Computed values

Compound, Space group, Case, Theory, Remark, Result, lab value
DyGdCCl2, No. 156, -, r2SCAN+rVV10, -, net magnetisation (Dy-4f moments not included) 7 μB per formula unit; magnetization excluding the Dy 4f moments 0.74 T, -
Al2Ca2O5, No. 69, hydrogen interstitial (H_i), HSE, -, charge-state transition level (1+/1−) referenced to the VBM 3.03 eV; charge-state transition level (1+/1−) under the CBM 2.13 eV, -
double perovskite IrMgNd2O6, -, -, r²SCAN, -, mean-field transition temperature T_MF without 4f moments 22 K; θ_CW without 4f moments 19 K; magnon bandwidth 19 meV; maximum magnon velocity v_max 2.4 km/s, -
InMgCuTe3(310) slab, No. 20, -, r2SCAN+rVV10, -, specific surface energy 0.47 J/m^2, -
Ga2PtSrSi, No. 107, at 7.5 GPa, PET-MAD-S 1.6 (machine-learned potential), -, V/N 18.3 Å³ per atom, -
Cr3Ni2Rb2O12, No. 198, -, r2SCAN+U, the magnetic order is undecided, max. atomic moment 1.69 μ_B; magnetization 0.00 T; min(E_non-FM) − E_FM -1 meV per magnetic atom, -
Bi3SbS2Te4, R3m, -, rev-vdW-DF2, -, V/N 31.0 Å³ per atom, -
CuPt7Pd4, No. 164, -, r²SCAN, -, spin polarization ratio at the Fermi level -22 %, -
VTe2, P-3m1, -, rVV10, -, frequency of the lowest Γ-point optical mode (negative values denote imaginary frequencies) 97.76 cm^-1, -
CrMg2LaN4, No. 31, -, r2SCAN+SOC, -, orbital magnetic moment of chromium with spins along the a axis -0.005 μ_B; m_L(Cr) with spins along the c direction -0.013 μ_B, -
InGeSe, No. 166, selenium-site phosphorus (PSe), HSE, -, charge-state transition level (0/1−) referenced to the VBM 0.02 eV; charge-state transition level (0/1−) under the CBM 0.72 eV, -
NbLaCa2O6, No. 146, at 600 K, r²SCAN, -, phonon thermal conductivity in the a direction inside one 100 nm grain 1.7 W/(m K); b-axis lattice thermal conductivity of a single 100 nm grain 1.7 W/(m K); lattice contribution to the thermal conductivity along c within one grain of size 100 nm 1.4 W/(m K), -
Cs5RuO4F2, Amm2, -, r2SCAN+rVV10, -, net magnetization 0.08 μ_B/atom, -
Cr2P3, No. 12, -, r²SCAN, -, minimum P–P interatomic distance 2.20 Å; first-neighbor distance r(Cr–P) 2.31 Å, -
Pt0.5Ni0.5Ge, Pnma, random alloy, r²SCAN, -, V/N 14.9 Å³ per atom, -
Ga2Al3B3As8, P-6m2, -, MACE-MPA-0+D3(BJ) (machine-learned potential), -, frequency of the lowest Γ-point optical mode (negative values denote imaginary frequencies) -232.9 cm^-1, -
LaSn3/ZnO(000-1) interface, -, -, r²SCAN, -, specific interfacial energy -1.82 J/m^2, -
Zn3Zr, No. 59, -, r²SCAN, -, ⟨q_Bader⟩(Zr) 1.46 e; ⟨q_Bader⟩(Zn) -0.49 e, -
HfZrPt4Zn2, P4/mmm, -, r²SCAN, -, unscreened intraband plasma energy 1.96 eV; ħω of the lowest plasmon 13.57 eV; opaque-surface solar absorptance α_sol 44 %; visible light transmission (VLT) through a 10 nm film 17 %; hyperbolic bandwidth 0.00 eV; mean imaginary part of the interband dielectric function from 800 to 2500 nm 36, -
Na2CaPbO4, P2/m, -, r²SCAN, -, 6s-projected electron count per Pb site in the occupied bands 1.0; mean energy of the filled lead 6s states measured from the valence band edge -6.40 eV; 6p-projected electron count per Pb site in the occupied bands 1.0; mean energy of the filled lead 6p states measured from the valence band edge -2.69 eV; 2p-projected electron count per O site in the occupied bands 5.1; mean energy of the filled oxygen 2p states measured from the valence band edge -1.15 eV, -
PdCu3O6(001) slab, No. 10, -, r²SCAN, -, OH adsorption energy using the regularized-restored SCAN (r²SCAN) functional 0.99 eV; OOH adsorption energy using the regularized-restored SCAN (r²SCAN) functional 4.27 eV; r2SCAN adsorption energy difference (OH minus OOH) -3.276 eV, -
InBa3As3, No. 62, -, r2SCAN+rVV10, -, compression modulus 35 GPa, -
alpha-Mg2GeO4, -, -, HSE, -, "calculated smallest direct band-gap energy E_g,dir 5.47 eV; calculated band gap with SOC 5.47 eV", "Mg2GeO4 (spinel, Fd-3m): optical gap 5.1 eV (film, spectroscopic ellipsometry)"
MoNb2O6, No. 12, -, r2SCAN+U, -, C44 148 GPa; C55 124 GPa; C66 85.8 GPa; C15 -43.6 GPa; C25 0.7 GPa; C35 44.8 GPa, -